FePd2PtNi4 (Pm) / MACE-MPA-0 (machine-learned potential) / conventional cell volume (Z = 3): 310.3 Å³
In7Se2S7 (P-3m1) / r²SCAN+rVV10 / conventional cell volume (Z = 2): 822.4 Å³ / volume per atom: 25.70 Å³
LiSrAl3N4 (P-1) / r²SCAN0 / conventional cell volume: 406.8 Å³ / number of atoms in the cell: 36 / volume per atom: 11.30 Å³
Ca4Cu5Ge3 (Cm) / r2SCAN / conventional cell volume: 452.2 Å³ / number of atoms in the cell: 24 / volume per atom: 18.84 Å³
graphite (C) (P63/mmc) / LDA / conventional cell volume: 34.25 Å³ / number of atoms in the cell: 4
Ir4ScLa (F-43m) / PET-OMat-S (machine-learned potential) / conventional cell volume (Z = 4): 437.0 Å³
VNiRh2 (R-3m) / r2SCAN / conventional cell volume (hexagonal axes): 459.4 Å³ / number of formula units Z: 9
Sr2NBr (R-3m) / PBE / conventional cell volume (hexagonal axes): 300.0 Å³ / number of formula units Z: 3
Sn2Sc (I4_1/amd) / PET-OMat-S (machine-learned potential) / conventional cell volume (24 atoms): 572.0 Å³ / volume per atom: 23.83 Å³
Gd2SiO4Te (Pbcm) / r2SCAN / conventional cell volume: 486.7 Å³ / number of atoms in the cell: 32
Ta3S2 (I4/mmm) / r²SCAN+rVV10 / conventional cell volume: 173.0 Å³ / number of atoms in the cell: 10
Al3InN3As (Pm) / SevenNet-0 (machine-learned potential) / conventional cell volume (Z = 1): 115.6 Å³